Computed values

We ran HSE06 with spin-orbit coupling where it matters, at 300 K on monoclinic GaAgSi3H2Br3 (C2/m, no. 12) (carriers: holes) and found that its valence-band DOS effective mass m_d* from HSE06 is 1.22 m0.
We ran HSE06 with spin-orbit coupling where it matters, at 300 K on Be4Se3S (Pmn21) (carriers: holes) and found that its valence-band DOS effective mass m_d* from HSE06 is 0.61 m0.